## CuRbO2(100) in Cmcm, No. 63, outermost layer CuRbO2, subsurface CuRbO2, from the bulk band edges
r2SCAN results
surface ionization potential (IP): 4.2 eV

## Y0.5Bi0.5F3 in Pnma, random alloy
r2SCAN results
mean separation between nearest-neighbor yttrium and fluorine atoms: 2.34 Å
mean separation between nearest-neighbor bismuth and fluorine atoms: 2.40 Å

## Y6S5 in C2/m, No. 12
r2SCAN results
G: 46.0 GPa
elastic modulus (E): 118 GPa
Poisson's ratio ν: 0.28
ρ_calc: 4.64 g/cm³
bulk modulus under hydrostatic loading: 88.8 GPa
universal anisotropy index A^U: 0.86

## Y2CrGaC in P4/mmm
r2SCAN results
imaginary part of the interband dielectric function at 3 eV: 13
imaginary part of the interband dielectric function at 5 eV: 5.9

## cubic TiC (100) with an orthorhombic TiGe2 (111) overlayer, lattice match 2
r²SCAN+rVV10 results
interfacial work of separation: 1.67 J m-2
shortest interatomic distance across the interface: 1.95 Å
contact potential: -0.196 eV

## ScCoFeSi2 in I-4m2, Os substituting for Fe, 1 in 5
WC results
density of states N(E) averaged over approximately E_F ± 0.4 eV: 0.594 states/eV per atom

## ZrHfGeC in P-6m2, No. 187
HSE06 results
calculated band-gap energy: 0.0 eV

## ordered ZnSe0.8S0.2 in R3m, No. 160, holes
r²SCAN + SOC results
S (900 K, doping 1e+18 cm⁻³): 646 uV/K
S (900 K, doping 1e+19 cm⁻³): 449 uV/K
S (900 K, doping 1e+20 cm⁻³): 263 uV/K
S (900 K, doping 1e+21 cm⁻³): 128 uV/K

## Ni2PbRb3F9 in P-3m1, No. 164
r²SCAN+U results
net magnetic moment μ: 0.0 μB/atom

## Pb2Ir3Co3Ca4 in R-3m, No. 166
r2SCAN results
mean atomic volume: 20 Å³/atom

## Ca3CoScO6 in R-3c, at 600 K
r²SCAN+U results
κ_L along a in a single 100 nm grain: 3.0 W m⁻¹ K⁻¹
lattice thermal conductivity κ_L of an individual 100 nm crystallite along the b axis: 3.0 W m⁻¹ K⁻¹
lattice thermal conductivity along the c axis within a single 100 nm grain: 6.3 W m⁻¹ K⁻¹

## amorphous Nd2O3 on monolayer MoSe2
r2SCAN results
remark: a learned potential made the glass; this method failed its lab check
volumetric mass density of the gate dielectric: 6.466 g/cm³
insulator's high-frequency relative permittivity ε_∞: 4.085

## V3TaNb2 in R-3m, No. 166
r²SCAN+D3(BJ)-ATM results
calculated band-gap energy: 0.0 eV

## Ni1.5Rh0.5Si in Pnma, No. 62, random alloy
r2SCAN results
mean atomic volume: 11 Å³/atom

## rock salt thulium mononitride, 600 K
r2SCAN results
lattice thermal conductivity: 12 W m⁻¹ K⁻¹
isotope-pure lattice thermal conductivity (LTC): 12 W m⁻¹ K⁻¹
lattice thermal conductivity of a polycrystal with 100 nm grains: 8.7 W m⁻¹ K⁻¹
lattice thermal diffusivity: 4.0 mm²/s
volumetric heat capacity at constant volume: 2.88 MJ/(m³ K)
heat-capacity-weighted phonon–phonon linewidth in per cent of frequency: 3.4

## B-tantalum(V) oxide
r2SCAN results
highest infrared-active longitudinal optical mode frequency: 986 1/cm